First-principles data

r2SCAN+rVV10 gives Ba3GaAs (C2/m) a site-resolved magnetic moment (Ga) of 0.07 μB. r2SCAN+rVV10 predicts that C4H8Li2O8 (P-1) has an energy above the hull (EAH) of 91 meV/atom, a cohesive energy per atom of 4.58 eV atom⁻¹ and a theoretical density of 1.78 g/cm³. r2SCAN+rVV10 predicts that Cs3LiCe2Se6 (C2/m) has a volume of 33 Å³/atom. DFT-r2SCAN predicts that Mn6AlGe (Pm-3) has a G of 63.5 GPa, a Young modulus of 148 GPa, a Poisson's ratio σ of 0.17, a theoretical density of 6.28 g/cm³, an incompressibility K of 74.4 GPa and a universal elastic anisotropy (AU) of 0.41. DFT-r2SCAN gives scandium(III) fluoride (Pm-3m) a G of 44 GPa and a Young modulus of 115 GPa. DFT-PBEsol gives BaSP2O8 (C2/m) (remark: doubtful) an effective mass of electrons of 0.98 m_0. r2SCAN+rVV10 predicts that Mn11As4Te5 (Cmme) has a theoretical density of 5.33 g/cm³, an E_hull (compound itself excluded from the hull) of 10 meV/atom and a cohesive energy per atom of 3.62 eV atom⁻¹. DFT-r2SCAN predicts that SrAgGe (P-6m2) (remark: metallic, and in good metals electrons carry most of the heat) has a K/G of 1.82, a longitudinal elastic wave velocity (vl) of 3.68 km/s, a shear sound velocity of 2.07 km/s, a vm of 2.31 km/s, a Debye temperature θD of 235 K and a κL,min of 0.51 W/(m·K). DFT-r2SCAN gives La2MgZn4Ga3 (P-4m2) an average interband contribution to Im(ε) in the 800–2500 nm range of 30. DFT-r2SCAN gives Na2US3 (C2/m) an attenuation length at a wavelength of 30.4 nm from time-dependent DFT of 38.5 nm, an attenuation length at a wavelength of 58.4 nm from time-dependent DFT of 24.4 nm, a TDDFT reflectance at 30.4 nm of 0.29 % and a TDDFT reflectance at 58.4 nm of 2.4 %. DFT-PBEsol predicts that neutral V_In in Y5Ag2In (I4/mcm) (32-atom host supercell) has an average DOS within approximately ±0.4 eV of the Fermi level of 1.215 states/eV per atom. DFT-r2SCAN gives CdAlRhS4 (P4122) a S 3p-band center vs. VBM (occupied states) of -2.84 eV. DFT-r2SCAN predicts that WY glass (atomic ratio W:Y = 64:36) (remark: a learned potential made the glass; the alloy has partly unmixed) has a mass per unit volume of 11.4 g/cm³. r2SCAN+rVV10 predicts that C16H20N2 (P21/c) has an electric field gradient (EFG) Vzz at nitrogen nuclei of -11.3 ×10²¹ V/m², a (Vxx − Vyy)/Vzz at the N site of 0.03, a magnitude of CQ(N) of 5.57 MHz and a highest NQR transition frequency for N of 4.21 MHz. DFT-r2SCAN predicts that Sr3Ag2Ga9 (Immm) has a minimum Ga–Ga interatomic distance of 2.63 angstrom, a nearest-neighbour Ag–Ga distance of 2.72 angstrom and a nearest-neighbour Sr–Ga distance of 3.21 angstrom. r2SCAN with HSE06 band edges predicts that Ag on Mg's site in Ag2MgGeS4 (I-4) (remark: further charges may be stable) has an unpaired-spin count for q = 0 of 1 and an unpaired-spin count for q = -1 of 0.00. DFT-r2SCAN gives Sc2Pd3Sn (P-3m1) a Sc 3d PDOS at EF (states/eV/Sc atom) of 0.64, a Pd 4d PDOS at EF (states/eV/Pd atom) of 0.22, a Sn 5s PDOS at EF (states/eV/Sn atom) of 0.033 and a Sn 5p PDOS at EF (states/eV/Sn atom) of 0.43. DFT-r2SCAN gives Y2AuAl (P4/mmm) a plasma frequency of 4.22 eV, a root-mean-square Fermi velocity of 5.89 ×10⁵ m/s, a ρλ of 17.0 ×10⁻¹⁶ Ω m², an ωp,min of 4.02 eV, an ωp,max of 4.60 eV and an electrical resistivity times electron mean free path (ρ·λ) for transport along the best axis of 13.9 ×10⁻¹⁶ Ω m². DFT-r2SCAN gives Rh2AuIn (P4/mmm) a CIE L* of 80, a CIELAB a* of 0.00, a b* value of 4 and a CIELAB chroma of 4. r2SCAN+rVV10 and r2SCAN gives Y7CoI12 (R-3) an effective LO phonon energy ħω_LO of 19 meV. DFT-r2SCAN predicts that a (010) slab of Y4Co4Ga (C2/m) (thickness t = 4.0 Å) has a surface energy σ of 1.3 J/m2. DFT-HSE06 gives a (100) slab of Sr2ScO3F (P4/nmm) (thickness t = 10.1 Å) a surface energy σ of 0.8 J/m2. DFT-HSE06 predicts that the S 2p3/2 core level of Cu4FeGe2S7 (C2) has a binding energy with respect to the top of the valence band of 161.48 eV. r2SCAN+rVV10 predicts that LiLaSe2 (R-3m) has an electric field gradient (EFG) Vzz at lithium nuclei of 0.028 ×10²¹ V/m², a (Vxx − Vyy)/Vzz at the Li site of 0.00, a magnitude of CQ(Li) of 0.027 MHz, a highest NQR transition frequency for Li of 0.014 MHz, an electric field gradient (EFG) Vzz at lanthanum nuclei of 2.83 ×10²¹ V/m² and a (Vxx − Vyy)/Vzz at the La site of 0.00. DFT-r2SCAN predicts that Co3Pt2 (Fdd2) has a DOS at EF with SOC of 0.79 per eV per atom and a cohesion energy calculated with SO coupling of 4.86 eV atom⁻¹. r2SCAN+U gives Ca2Fe22O33 (P1) an effective mass of electrons of 3.10 m_0. DFT-r2SCAN predicts that YZr2N3 (I4/mmm) has an electrical resistivity at 300 K of 23 μΩ cm. PBEsol+DMFT gives Ta2NbCr5N4 (P4mm) a largest long-lived d-shell local moment in the paramagnetic state of 2.031 μB and a max. d-shell μ_inst of 2.643 μB. r2SCAN+rVV10 predicts that C6H6KLiO7 (P-1) has an effective electron mass along a direction 9° from [010] of 2.3 m_0, an electron effective mass me* at 4° from a of 4.8 m_0 and an electron effective mass at 5° from c* of 21 m_0. DFT-r2SCAN gives Ga2AlSn (R-3m) a volume of 20 Å³/atom. r2SCAN+rVV10 gives hexagonal lanthanum trichloride (P63/m) an energy above the hull (EAH) of 0.0 meV/atom, a cohesive energy per atom of 4.91 eV atom⁻¹ and a theoretical density of 3.87 g/cm³. As measured, it has a cohesive energy of 4.84 eV per atom (heats of formation) and a density of 3.82 g/cm³. DFT-r2SCAN gives ThRu4B4 (I41/acd) a density of electronic states at εF of 0.13 per eV per atom.